DFT results

Calculations on Sr₂Cu₃O₅ in Cmmm (at 300 K) with DFT (r2SCAN) yield a median mean free path Λ of thermal energy carriers of 23 nm, a κ-weighted median phonon speed of 3.2 km/s and a thermal-conductivity-weighted median phonon lifetime of 6.0 ps.

With DFT (r2SCAN), we obtain for Ti2Ni2AlSb in I-42d (at 300 K) a median mean free path Λ of thermal energy carriers of 91 nm, a κ-weighted median phonon speed of 3.5 km/s and a thermal-conductivity-weighted median phonon lifetime of 21 ps.

With r2SCAN+rVV10, we obtain for AgInSnTe₄ in I4̄ (at 300 K) a median mean free path Λ of thermal energy carriers of 47 nm, a κ-weighted median phonon speed of 1.3 km/s and a thermal-conductivity-weighted median phonon lifetime of 32 ps.

With DFT (r2SCAN), we obtain for In3AlN4 in Cm (at 300 K) a median mean free path Λ of thermal energy carriers of 280 nm, a κ-weighted median phonon speed of 2.9 km/s and a thermal-conductivity-weighted median phonon lifetime of 92 ps.

With DFT (r2SCAN), we obtain for ZnTeO₄ in P2/c (at 300 K) a median mean free path Λ of thermal energy carriers of 28 nm, a κ-weighted median phonon speed of 3.0 km/s and a thermal-conductivity-weighted median phonon lifetime of 8.8 ps.

Calculations on cubic CaF₂ (at 600 K) with DFT (r2SCAN) yield a median mean free path Λ of thermal energy carriers of 4.0 nm, a κ-weighted median phonon speed of 3.6 km/s and a thermal-conductivity-weighted median phonon lifetime of 0.98 ps.

With DFT (r2SCAN), we obtain for Ca₃SiO₅ in P6₃mc (at 600 K) a median mean free path Λ of thermal energy carriers of 5.9 nm, a κ-weighted median phonon speed of 3.7 km/s and a thermal-conductivity-weighted median phonon lifetime of 1.5 ps.

With DFT (r2SCAN), we obtain for Rb2Si4O9 in P63/m (at 600 K) a median mean free path Λ of thermal energy carriers of 3.0 nm, a κ-weighted median phonon speed of 3.0 km/s and a thermal-conductivity-weighted median phonon lifetime of 2.0 ps.

Calculations on Rb2MnU3O11 in R-3c (at 300 K) with r2SCAN+U yield a median mean free path Λ of thermal energy carriers of 21 nm, a κ-weighted median phonon speed of 2.3 km/s and a thermal-conductivity-weighted median phonon lifetime of 8.5 ps.

With DFT (r2SCAN), we obtain for Y₃Cu₃Sb₄ in I4̄3d (at 600 K) a median mean free path Λ of thermal energy carriers of 12 nm, a κ-weighted median phonon speed of 2.4 km/s and a thermal-conductivity-weighted median phonon lifetime of 4.6 ps.

With DFT (r2SCAN), we obtain for V₂B₃ in Cmcm (at 600 K) a median mean free path Λ of thermal energy carriers of 130 nm, a κ-weighted median phonon speed of 6.1 km/s and a thermal-conductivity-weighted median phonon lifetime of 20 ps.

With r2SCAN+rVV10, we obtain for HgZn₂Te₃ in Cc (at 300 K) a median mean free path Λ of thermal energy carriers of 91 nm, a κ-weighted median phonon speed of 1.6 km/s and a thermal-conductivity-weighted median phonon lifetime of 49 ps.

With r2SCAN+rVV10, we obtain for 2H-MoSeS in P63mc (at 600 K) a median mean free path Λ of thermal energy carriers of 66 nm, a κ-weighted median phonon speed of 3.1 km/s and a thermal-conductivity-weighted median phonon lifetime of 17 ps.

Calculations on orthorhombic perovskite NaNiF₃ (at 300 K) with r2SCAN+U yield a median mean free path Λ of thermal energy carriers of 13 nm, a κ-weighted median phonon speed of 2.7 km/s and a thermal-conductivity-weighted median phonon lifetime of 4.3 ps.

Calculations on MgTi2O5 in Cmcm (at 300 K) with DFT (r2SCAN) yield a median mean free path Λ of thermal energy carriers of 8.6 nm, a κ-weighted median phonon speed of 3.2 km/s and a thermal-conductivity-weighted median phonon lifetime of 3.0 ps.

With r2SCAN+rVV10, we obtain for Hg₃Se₂Cl₂ in I2₁3 (at 300 K) a median mean free path Λ of thermal energy carriers of 25 nm, a κ-weighted median phonon speed of 1.0 km/s and a thermal-conductivity-weighted median phonon lifetime of 25 ps.